With r2SCAN+U, we obtain for FeV3O8 in Amm2 a formation energy per atom of -2.25 eV/atom.

Calculations on MnCs₂P₂Se₆ in P2₁/c with r2SCAN+rVV10 yield a formation energy per atom of -0.82 eV/atom.

With r²SCAN, we obtain for Zn₃Pt₈ in C2/m a formation energy per atom of -0.32 eV/atom.

Calculations on Zn₃MnCa₂Ge₄ in P4̄m2 with r²SCAN yield a formation energy per atom of -0.40 eV/atom.

With PBEsol, we obtain for ordered Ge₀.₇₅Si₀.₂₅O₂ in Immm a formation energy per atom of -1.99 eV/atom.

With r2SCAN+rVV10, we obtain for K₆Br₅Cl in C2/m a formation energy per atom of -2.03 eV/atom.

With r²SCAN, we obtain for SrCaAuP in F-43m a formation energy per atom of -1.02 eV/atom.

Calculations on CoCuAl4 in R-3m with PBEsol yield a formation energy per atom of -0.25 eV/atom.